Calculations on 4H-silicon carbide (P6_3mc) with r²SCAN yield a unit cell volume (8 atoms) of 82.65 Å³ and a volume per atom of 10.33 Å³.
Calculations on W28Tc4Si7 (P4mm) with r²SCAN yield a unit cell volume (39 atoms) of 595.5 Å³.
Calculations on K3NaW2O6 (P-3) with r²SCAN yield a unit cell volume (12 atoms) of 244.4 Å³.
With r²SCAN, we obtain for TiTaTc (P4mm) a unit cell volume (6 atoms) of 96.12 Å³ and a volume per atom of 16.02 Å³.
With r²SCAN, we obtain for Ag2MgGeO4 (Pc) a unit cell volume of 220.5 Å³ and a number of formula units Z of 2.
With r2SCAN+U, we obtain for Ca3Co2O7 (Cmc2_1) a unit cell volume of 521.8 Å³ and a number of formula units Z of 4.
With r2SCAN+rVV10, we obtain for EuMn2Sb2 (P-3m1) a unit cell volume (Z = 1) of 133.5 Å³.
Calculations on LiMnSbO (Pmma) with r²SCAN yield a unit cell volume (Z = 2) of 132.6 Å³.
Calculations on Pt5Pd3 (R-3m) with r²SCAN yield a unit cell volume (hexagonal axes, Z = 3) of 362.6 Å³.
With r2SCAN+U, we obtain for Li3Ni(CO3)(PO4) (P21/m) a unit cell volume of 256.9 Å³, a number of formula units Z of 2 and a volume per atom of 9.880 Å³.
With PET-OMat-S (machine-learned potential), we obtain for MgHgZnS3 (Pmm2) a unit cell volume (12 atoms) of 279.3 Å³ and a volume per atom of 23.28 Å³.
With r2SCAN+rVV10, we obtain for MnPt2AsF3 (P-1) a unit cell volume (Z = 10) of 1126 Å³.
With PBE+D2, we obtain for marshite (copper iodide) a unit cell volume (8 atoms) of 210.4 Å³ and a volume per atom of 26.29 Å³.
Calculations on MgCdZnHgS4 (I-4) with PET-OMAD-S (machine-learned potential) yield a unit cell volume of 364.3 Å³ and a number of formula units Z of 2.
Calculations on La2YCuTe5 (Cmc2_1) with r2SCAN+rVV10 yield a unit cell volume of 1083 Å³, a number of formula units Z of 4 and a volume per atom of 30.09 Å³.
Calculations on MnZnAs (P4/nmm) with r²SCAN yield a unit cell volume (6 atoms) of 98.46 Å³.